Simulation summary

Task: estimate the r²SCAN result for Rh4PdIn5 (P4/mmm).
Answer: reflectivity at 450 nm 42 %, reflectivity at 550 nm 45 %, reflectivity at 633 nm 49 % and reflectivity at 650 nm 50 %

Q: What does r²SCAN give for Ca2Rh3PtGe4 (P-4m2)?
A: The ΔEf is -0.78 eV atom⁻¹.

Q: What does r²SCAN give for garnet-type Na3Ga3Te2O12?
A: The C11 is 209 GPa, the C12 is 67.4 GPa and the C44 is 59.2 GPa.

Q: What does HSE give for pyrochlore gadolinium titanate?
A: The calculated smallest direct gap is 4.49 eV.
In experiments on it, the band gap is 3.5 eV (cubic pyrochlore).

Task: estimate the optB86b-vdW result for SrCaZn2Cl8 (I-4) (+3.6% shear deformation between [001] and [110]).
Answer: calculated min. direct gap 4.379 eV

Task: estimate the r²SCAN result for Zn2Ge2As3P (C2).
Answer: Ge NQCC (absolute value) 1.97 MHz, highest nuclear quadrupole resonance frequency of germanium 0.314 MHz, electric field gradient Vzz at P -7.12 ×10²¹ V/m² and ηQ(P) 0.81

Task: estimate the r2SCAN+rVV10 result for Ca3PI3 (100) (I4_132) (outermost layer Ca, subsurface CaPI3).
Answer: energy of occupied surface states above the valence band maximum 0.22 eV and mean tensile surface stress (τ11 + τ22)/2 0.5 N/m

Q: What does r2SCAN+U give for SrMoO3 (P21/m)?
A: The theoretical density is 5.99 g/cm³.
When SrMoO3 (cubic perovskite, Pm-3m) is measured, the density is 6.127 g/cm³ (theoretical density).